DFT results

When MgScPtZn (space group F-43m) is calculated with optPBE-vdW, the ΔHf is -0.75 eV per atom. We ran DFT (r2SCAN) on CaLaPt4 (space group F-43m) and found that its calcium 3d density of states at the Fermi energy per eV per calcium atom is 0.25, its lanthanum 5d density of states at the Fermi energy per eV per lanthanum atom is 0.70, its lanthanum 4f density of states at the Fermi energy per eV per lanthanum atom is 0.092 and its platinum 5d density of states at the Fermi energy per eV per platinum atom is 0.57. When Ru2RhAl3 (space group Cmmm) (on the lattice of Ru2NiAl3) is calculated with hybrid DFT (HSE06) (remark: without LO-TO splitting), the highest optical phonon frequency at Γ is 373 cm-1. We ran DFT (r2SCAN) on Ta5NbC6 (space group C2/m) and found that its tantalum 5d density of states at the Fermi energy per eV per tantalum atom is 0.38, its niobium 4d density of states at the Fermi energy per eV per niobium atom is 0.54 and its carbon 2p density of states at the Fermi energy per eV per carbon atom is 0.13. We ran r2SCAN with HSE06 band edges on F on O's site in Sm(SeO3)Cl (space group Pnma) (site 4c at 0.25 0.25 0.81, in equilibrium with the phases into which the crystal would decompose) (remark: further charges may be stable) and found that its defect formation energy at mid-gap is 1.71 eV. We ran DFT (r2SCAN) on the AgCd2AlTe4(110) surface (space group I-4) (remark: may be polar) and found that its γ_surf is 0.35 J/m^2. We ran DFT (r2SCAN) on Sr2ZnSnS5 (space group Cmc21) and found that its me* is 0.31 m0. When BaIrO4 (space group P-1) is calculated with DFT (r2SCAN), the E above hull is 71 meV atom⁻¹, the cohesive energy Ec is 5.00 eV per atom, the volumetric mass density is 6.62 g/cm³ and the formation energy with SOC is -1.602 eV per atom. When HoBe3As3 (space group R-3) is calculated with DFT (r2SCAN), the holmium 5d occupation number per atom is 1.9, the arsenic 4s occupation number per atom is 1.3, the normalized first moment of the occupied As 4s projected density of states about the VBM is -11.41 eV, the arsenic 4p occupation number per atom is 3.7 and the normalized first moment of the occupied As 4p projected density of states about the VBM is -3.33 eV. When Rb4IBr3F4 (space group Amm2) is calculated with hybrid DFT (HSE06), the energy of mixing ΔE_mix (reference states: RbIF and RbBrF, both in space group I4/mmm) is -7.768 meV atom⁻¹. We ran r2SCAN, against HSE06's band edges on a Ca dopant on a La site in La3VO7 (space group Pnma) and found that its EC − ED is 2.57 eV, its acceptor ionisation energy (EA − EV) is 1.04 eV and its depth of the defect's deepest level from the nearer band edge is 1.04 eV. When Zr3Ta (space group Cmcm) is calculated with DFT (r2SCAN), the zirconium 4d occupation number per atom is 3.1, the zirconium 4d band centre (filled states only, Fermi level at zero) is -1.48 eV, the tantalum 5d occupation number per atom is 4.0 and the tantalum 5d band centre (filled states only, Fermi level at zero) is -1.40 eV.